orthorhombic N2Sc2Zr (Immm, orthorhombic) was studied in r2SCAN, where its cell volume (Z = 2) equals 141.9 Å³ and its volume per atom equals 14.19 Å³.
Hf2NbGeO8 (C2/m) was studied in PBEsol, where its cell volume (Z = 2) equals 245.9 Å³ and its volume per atom equals 10.24 Å³.
monoclinic AsPPdRb2 (P21/m, monoclinic) was studied in r2SCAN, where its unit cell volume (10 atoms) equals 299.2 Å³ and its volume per atom equals 29.92 Å³.
monoclinic NbS4Sc (P2/c, monoclinic) was studied in PBEsol, where its conventional cell volume equals 244.8 Å³ and its number of atoms in the cell equals 12.
trigonal BaMg2N2 (P-3m1, trigonal) was studied in r2SCAN+rVV10, where its unit-cell volume (5 atoms) equals 77.85 Å³.
rhombohedral Hg5S2Se2Te (R3m, rhombohedral) was studied in vdW-DF-C09, where its volume of the unit cell (hexagonal axes) equals 869.3 Å³, its number of atoms in the cell equals 30 and its volume per atom equals 28.98 Å³.
orthorhombic AlY2Zn (Imm2, orthorhombic) was studied in PET-OMAD-S (machine-learned potential), where its unit cell volume (Z = 2) equals 178.0 Å³.
Within PBEsol, Pt2Mo-type Ni2V (Immm, orthorhombic) is found to have a volume of the unit cell (6 atoms) of 65.89 Å³.
tetragonal lanthanum vanadate (I41/a, tetragonal) was studied in PET-OMat-S (machine-learned potential), where its volume of the conventional unit cell (24 atoms) equals 331.0 Å³.
monoclinic IrNi2O5 (Cc, monoclinic) was studied in r2SCAN+U, where its unit cell volume (32 atoms) equals 334.1 Å³.
orthorhombic Ba7O24SrZn16 (Fmmm, orthorhombic) was studied in r2SCANh, where its unit cell volume (192 atoms) equals 2511 Å³.
hexagonal CoNi3 (P63/mmc, hexagonal) was studied in PBEsol, where its volume of the conventional unit cell equals 83.31 Å³, its number of formula units Z equals 2 and its volume per atom equals 10.41 Å³.
TiWS2Se2 (P3m1) was studied in r2SCAN+D3(BJ), where its unit cell volume (12 atoms) equals 237.8 Å³.
Within PBE, monoclinic GeSi6Sn5 (Cm, monoclinic) is found to have a unit cell volume of 651.9 Å³ and a number of formula units Z of 2.
CoPb3Sb (P42/mnm) was studied in PBE, where its unit cell volume (20 atoms) equals 517.8 Å³.
orthorhombic Al6Fe (Cmcm, orthorhombic) was studied in r2SCAN, where its volume of the unit cell (28 atoms) equals 409.2 Å³.
monoclinic ordered Ge0.8Sn0.1Si0.1 (Cm, monoclinic) was studied in PBEsol, where its unit-cell volume (20 atoms) equals 471.1 Å³.
tetragonal Cu2LaO4Sb2Se2 (I4/mmm, tetragonal) was studied in r2SCAN+rVV10, where its cell volume V equals 365.2 Å³ and its number of formula units Z equals 2.
orthorhombic B4Cu2Li7Rh5 (Cmmm, orthorhombic) was studied in r2SCAN, where its volume of the conventional unit cell equals 427.3 Å³, its number of atoms in the cell equals 36 and its volume per atom equals 11.87 Å³.
orthorhombic cesium thiocyanate (Pnma, orthorhombic) was studied in r2SCAN+rVV10, where its unit cell volume equals 406.9 Å³ and its number of atoms in the cell equals 16.
Li2In2GeSe6 (Cc) was studied in revPBE+D3, where its unit cell volume equals 1072 Å³ and its number of atoms in the cell equals 44.
Within r2SCAN+rVV10, tetragonal In2Se2Te (I41md, tetragonal) is found to have a cell volume (Z = 4) of 678.4 Å³.
monoclinic Al3IrRh2 (C2/m, monoclinic) was studied in PBEsol, where its conventional cell volume (24 atoms) equals 317.2 Å³.
cubic Al2RuZr (F-43m, cubic) was studied in LDA, where its unit cell volume (16 atoms) equals 244.9 Å³.